Crystal, Space group, System, Method, Remark, Result, experiment
Pd₃NiSb₈(0001) slab, R3̄, 7.4 Å thick film, r2SCAN, -, E_surf 0.94 J m-2, -
Sb2O3, Pccn, electrons, HSE06 + spin-orbit coupling, -, thermopower at room temperature for a doping level of 1e+18 cm⁻³ -434 uV/K; thermopower at room temperature for a doping level of 1e+19 cm⁻³ -250 uV/K; thermopower at room temperature for a doping level of 1e+20 cm⁻³ -108 uV/K; thermopower at room temperature for a doping level of 1e+21 cm⁻³ -29 uV/K, -
Sn₂Cu, I4/mcm, -, HSE06, -, mean atomic volume 21.0 Å^3/atom, -
cubic strontium chromite, -, -, r2SCAN, -, crystallographic density D_x 5.63 g/cm3; energy above the lowest-energy combination of other phases 23 meV per atom; cohesive energy E_c 5.44 eV atom⁻¹; total density of states (TDOS) at E_F 0.45 per eV per atom, -
monazite lanthanum orthophosphate, -, -, revPBE, -, c33 114 GPa; c44 38.9 GPa; c66 41.3 GPa, -
Ag₃(SO₄)F, P4̄3m, hole-type charge carriers, r2SCAN + spin-orbit coupling, "The undoped crystal's own electrons and holes change the coefficient by 10 μV/K or more up to 10¹⁸ per cm³ at 900 K, and the second set's often at heavier doping and lower temperature too. Those values hang on the gap, and on giving electrons and holes the same relaxation time. r2SCAN usually makes a gap too narrow. HSE06 gives these bands a gap of 2.55 eV", highest power factor normalised by the relaxation time at room temperature 15 ×10¹⁰ W/(m K² s); highest power factor normalised by the relaxation time at 600 K 44 ×10¹⁰ W/(m K² s); highest power factor normalised by the relaxation time at 900 K 58 ×10¹⁰ W/(m K² s), -
Zr4AlC2, P63/mmc, neutral C vacancy, r2SCAN, -, total magnetic moment difference (cell with one vacancy minus perfect cell) 0.00 μB, -
AuAsO₄, C2/c, molybdenum substituting for arsenic (Mo(As)), r2SCAN with HSE06 band edges, -, (0/+1) defect level above the top of the valence band 2.08 eV; (0/+1) defect level below the bottom of the conduction band 1.63 eV; (-1/0) defect level above the top of the valence band 3.08 eV; (-1/0) defect level below the bottom of the conduction band 0.64 eV, -
W₃MoSe₄S₄, P3m1, -, r2SCAN + spin-orbit coupling, "The undoped crystal's own electrons and holes change the coefficient by 10 μV/K or more up to 10¹⁹ per cm³ at 900 K, and the second set's often at heavier doping and lower temperature too. Those values hang on the gap, and on giving electrons and holes the same relaxation time. r2SCAN usually makes a gap too narrow. HSE06 gives these bands a gap of 0.95 eV", undoped thermopower at 600 K with ∇T along a -205 uV/K; undoped thermopower at 900 K with ∇T along a -168 uV/K, -
Hf₅Ru₄In, P4/mmm, -, r2SCAN, -, unscreened Drude plasma frequency ħω_p 2.95 eV; smallest principal value of unscreened ħω_p 2.63 eV; energy of the lowest-lying plasmon 12.93 eV; opaque-surface solar absorptance α_sol 45 %; VLT (10 nm film) 20 %; hyperbolic bandwidth 0.00 eV, -
low quartz (silicon dioxide), -, arsenic-gallium pair (As(Si)–Ga(Si)), r2SCAN, -, (0/+1) defect level above the top of the valence band -0.04 eV; (-2/0) defect level above the top of the valence band 4.56 eV, -
cubic scandia, -, zirconium-vacancy pair (Zr(Sc)–Va(Sc)), HSE06, the host may rearrange around Zr_Sc–v_Sc(+1), binding energy of the complex for (Zr(Sc)-Va(Sc)) (q = +1) from Zr(Sc) (q = +1) + Va(Sc) (q = 0) (positive means attraction) 0.38 eV, -
MgNi4Si2, I4/mcm, -, r2SCAN, -, electric field gradient V_zz at Mg 2.87 ×10²¹ V/m²; electric field gradient asymmetry η at the magnesium nucleus 0.00; size of the Mg NMR quadrupolar coupling C_Q 13.8 MHz; position of the highest-frequency peak in the magnesium NQR spectrum 4.15 MHz; electric field gradient V_zz at Ni -4.28 ×10²¹ V/m²; electric field gradient asymmetry η at the nickel nucleus 0.44, -
tungsten oxydichloride (WOCl₂), Immm, -, r2SCAN+U+rVV10, -, crystallographic density D_x 5.66 g/cm3; energy above the lowest-energy combination of other phases 74 meV per atom; total density of states (TDOS) at E_F 0.10 per eV per atom, WOCl2 (monoclinic): density 5.92 g/cm³
a-Hf₀.₁₆₆₇Si₀.₁₆₆₇O₀.₆₆₆₇, -, "interstitial boron atom (Bᵢ), ⟨…⟩ over sites", HSE06, this method missed its lab check; a learned potential made the glass, "ε_vert(+2→+3) − E_VBM 1.25 eV; vertical transition level (+2 → +3), depth below the conduction band minimum 4.67 eV", -
Hf₂RuN, Immm, -, PET-OMat-S (machine-learned potential), -, mean atomic volume 15.7 Å^3/atom, -
Ta₃MoSe₂S₆, Imm2, -, r2SCAN+rVV10, -, mean Bader atomic volume of tantalum 12.6 Å^3; mean Bader atomic volume of molybdenum 13.7 Å^3; mean Bader atomic volume of selenium 24.4 Å^3; mean Bader atomic volume of sulfur 22.8 Å^3, -
Li₅VO₅, C2/m, -, vdW-DF-cx, -, mean atomic volume 9.0 Å^3/atom, -
La₈MgGa₂, Immm, -, r2SCAN, -, R(450 nm) 65 %; R(550 nm) 67 %; R(633 nm) 67 %; R(650 nm) 67 %, -
RaSr₂Mn₂Si₄O₁₄, C2, -, r2SCAN+U, -, magnetic transition temperature (MFA) 117 K; paramagnetic Curie temperature θ_p 117 K; energy width of the spin-wave spectrum 32 meV, -
tetragonal Rb₂KScF₆, -, -, r2SCAN, -, in-plane (ab) electron effective mass 0.52 m_e; m_e* along c 0.57 m_e, -
Zn₃BeSe₄, R3m, -, r2SCAN, -, formation enthalpy -0.84 eV atom⁻¹, -
Bi₄P₂Se₃, P3̄m1, -, GLLB-SC, -, calculated smallest direct gap 0.787 eV, -
Nb₆CoRh, Pm3̄, -, PBEsol, -, formation enthalpy -0.18 eV atom⁻¹, -
La₂Rh₂Zn, -, "(001) thin film, ~12 Å thick, indexed on the ordered crystal's axes", HSE06, -, calculated energy band gap 0.00 eV, -
PbHgTc2O8, R-3m, -, r2SCAN, -, energy above the convex hull 83 meV per atom; cohesive energy E_c 4.53 eV atom⁻¹; crystallographic density D_x 5.19 g/cm3; formation energy per atom including spin-orbit coupling -1.280 eV atom⁻¹, -
Ca₃Ga₂P₄, C2/c, "gallium-on-phosphorus antisite (Ga(P)), site (0.11, 0.33, 0.48), multiplicity 8, Wyckoff letter f", DD-RSH-CAM, -, (-2/-1) defect level above the top of the valence band 1.26 eV; (-2/-1) defect level below the bottom of the conduction band 0.58 eV, -
P63/mmc Ti3SiC2(0001) on P63mc CdS(10-10), -, -, r2SCAN+rVV10, this method failed a lab check: work of separation, work of separation (WoS) 2.61 J m-2, -
Nb₂PtSi₂, Immm, -, SCAN, -, formation enthalpy -0.83 eV atom⁻¹, -
Sr₂MgCl₆, P2₁/c, -, r2SCAN+rVV10 shifted to the HSE06 gap, -, principal index of refraction at λ = 589 nm with vibration direction 18° from c 1.75; RI at 589 nm (vibration direction 52° from a) 1.76; RI at 589 nm (along b) 1.77, -
Ca₂RhIrN₂, Pmmm, -, r2SCAN, -, elastic constant C11 465 GPa; elastic constant C12 59.1 GPa; elastic constant C13 71.4 GPa; elastic constant C22 361 GPa; elastic constant C23 70.0 GPa; elastic constant C33 74.3 GPa, -
MnRh₂Te₂Se₂, C2/m, -, r2SCAN, -, slope of ln(magnetic moment) vs. ln(volume) 0.30; bulk modulus B 63.6 GPa, -